{"formula": "Sr2BiTaO6", "sg": "Fm-3m", "xc": "PBEsol+U", "conventional cell volume [Å³]": 613.6, "number of atoms in the cell": 40}
{"formula": "double perovskite LiSm2IrO6", "xc": "PBE", "conventional cell volume [Å³]": 240.6, "number of atoms in the cell": 20}
{"formula": "Ru8GeSi7", "sg": "Cm", "xc": "MACE-MPA-0 (machine-learned potential)", "conventional cell volume [Å³]": 447.4, "number of formula units Z": 2}
{"formula": "Mg8Pd2Ag", "sg": "C2/m", "xc": "r2SCAN", "conventional cell volume [Å³]": 413.8, "number of atoms in the cell": 22}
{"formula": "GaNi2Al", "sg": "Fm-3m", "xc": "LDA", "conventional cell volume [Å³]": 183.4, "number of formula units Z": 4, "volume per atom [Å³]": 11.46}
{"formula": "K2AgNiBr6", "sg": "R-3", "xc": "SevenNet-0 (machine-learned potential)", "conventional cell volume (hexagonal axes, 30 atoms) [Å³]": 877.2}
{"formula": "NaTlZrF6", "sg": "P-31c", "xc": "r2SCAN", "conventional cell volume [Å³]": 338.6, "number of atoms in the cell": 18}
{"formula": "Ta3Ru", "sg": "Immm", "xc": "HSEsol+SOC", "conventional cell volume [Å³]": 131.1, "number of formula units Z": 2}
{"formula": "TmMnB3C", "sg": "Pbam", "xc": "PBE", "conventional cell volume [Å³]": 217.0, "number of formula units Z": 4}
{"formula": "NbCu", "sg": "P63/mmc", "xc": "MACE-MPA-0 (machine-learned potential)", "conventional cell volume (4 atoms) [Å³]": 67.40}
{"formula": "La2ZnTi2O8", "sg": "P-4m2", "xc": "r2SCAN", "conventional cell volume [Å³]": 172.8, "number of formula units Z": 1}
{"formula": "Mg2FeH6", "sg": "Fm-3m", "xc": "PBE", "conventional cell volume (Z = 4) [Å³]": 262.8}
{"formula": "BaLa2Rh", "sg": "R-3m", "xc": "r2SCAN", "conventional cell volume (hexagonal axes, Z = 3) [Å³]": 486.5, "volume per atom [Å³]": 40.54}
{"formula": "Co2Pd", "sg": "P-3m1", "xc": "PBE", "conventional cell volume (3 atoms) [Å³]": 37.88}
{"formula": "BaCuSiTe3", "sg": "Pc", "xc": "r2SCAN+rVV10", "conventional cell volume [Å³]": 744.0, "number of atoms in the cell": 24}
{"formula": "Mn2Fe2PdNi3", "sg": "P4/mmm", "xc": "PBEsol", "conventional cell volume (Z = 1) [Å³]": 94.94}
{"formula": "AuGaO2", "sg": "P63/mmc", "xc": "MACE-MPA-0 (machine-learned potential)", "conventional cell volume [Å³]": 101.1, "number of atoms in the cell": 8}
{"formula": "Ta5W3", "sg": "P4/mmm", "xc": "r2SCAN", "conventional cell volume [Å³]": 136.9, "number of formula units Z": 1, "volume per atom [Å³]": 17.11}
{"formula": "CoPS", "sg": "Pbca", "xc": "r2SCAN", "conventional cell volume [Å³]": 319.2, "number of atoms in the cell": 24}
{"formula": "LiSnSb2", "sg": "P4/mmm", "xc": "r2SCAN+rVV10", "conventional cell volume (Z = 1) [Å³]": 99.64, "volume per atom [Å³]": 24.91}
{"formula": "Co6PtNi", "sg": "P4/mmm", "xc": "PBEsol", "conventional cell volume [Å³]": 88.25, "number of formula units Z": 1, "volume per atom [Å³]": 11.03}
{"formula": "Cd3S2Se", "sg": "Cm", "xc": "Stillinger-Weber (force field)", "conventional cell volume (Z = 4) [Å³]": 618.2}
{"formula": "PbO2", "sg": "C2/m", "xc": "r2SCAN", "conventional cell volume [Å³]": 264.6, "number of atoms in the cell": 18, "volume per atom [Å³]": 14.70}
{"formula": "YZrF7", "sg": "P21/m", "xc": "r2SCAN", "conventional cell volume [Å³]": 280.1, "number of atoms in the cell": 18, "volume per atom [Å³]": 15.56}